Sr2FeCrO6 (Fm-3m) | r2SCAN | mass density: 5.56 g cm⁻³ | E_compound − E_competing phases: 67 meV atom⁻¹ | cohesion energy: 5.33 eV per atom | D(E_F): 0.51 per eV per atom
SrAl2S4 (I-4) | r2SCAN+rVV10 | mass density: 2.69 g cm⁻³ | E_compound − E_competing phases: 65 meV atom⁻¹ | cohesion energy: 4.75 eV per atom